{"compound": "Cu2 Mg1 O3 Se1 Si1", "space_group": "Cm", "method": "r2SCAN", "volume of the unit cell [Å³]": 230.0, "number of formula units Z": 2}
{"compound": "Cs2Pb2Cl3Br3", "space_group": "Amm2", "method": "PW91", "volume of the unit cell [Å³]": 750.1, "number of formula units Z": 2, "volume per atom [Å³]": 37.51}
{"compound": "O3 Re1 Zn1", "space_group": "R-3", "method": "r2SCAN", "volume of the unit cell (hexagonal axes) [Å³]": 309.1, "number of atoms in the cell": 30}
{"compound": "Co3 Ge1 Ni1 Si3", "space_group": "Amm2", "method": "MACE-MPA-0 (machine-learned potential)", "volume of the unit cell (16 atoms) [Å³]": 187.4}
{"compound": "Se1 Te1 Zn2", "space_group": "P3m1", "method": "PBE", "volume of the unit cell [Å³]": 106.2, "number of formula units Z": 1}
{"compound": "N8 Ti3 Y5", "space_group": "R-3m", "method": "r2SCAN", "volume of the unit cell (hexagonal axes) [Å³]": 597.6, "number of atoms in the cell": 48}
{"compound": "Fe1 Ni3 Pd2 Pt2", "space_group": "P2/m", "method": "r2SCAN+rVV10", "volume of the unit cell [Å³]": 105.8, "number of atoms in the cell": 8, "volume per atom [Å³]": 13.22}
{"compound": "Re1 V1", "space_group": "Pm-3m", "method": "PET-OMAD-S (machine-learned potential)", "volume of the unit cell (2 atoms) [Å³]": 27.11}